{"compound": "Al2 Ge2 O7", "space_group": "C2/m", "method": "a calculation of effective masses (r2SCAN on HSE06's structure, without spin-orbit coupling)", "smallest principal effective mass of holes [m0]": 2.83, "mh* along the heaviest direction [m0]": 22.17, "splitting between the top two valence bands at the VBM [eV]": 0.48, "minimum CB to CB+1 separation ΔE_min around the CBM [eV]": 2.26, "closest approach in energy of the top valence band to the next lower band around the VBM [eV]": 0.25}
{"compound": "antifluorite sodium telluride", "system": "at p = 6 GPa", "method": "AM05", "electron band mass [m0]": 0.22}
{"compound": "Ba1 S3 Si1", "space_group": "P2_12_12_1", "system": "start: r²SCAN", "method": "G0W0 from r2SCAN", "G0W0-corrected r2SCAN minimum direct band gap [eV]": 5.11, "r2SCAN-based G0W0 direct–fundamental gap difference [eV]": 0.20}
{"compound": "C1 Mo1 N1 Nb1", "space_group": "P3m1", "method": "r2SCAN meta-GGA", "remark": "without LO-TO splitting", "top zone-centre optical mode [1/cm]": 697}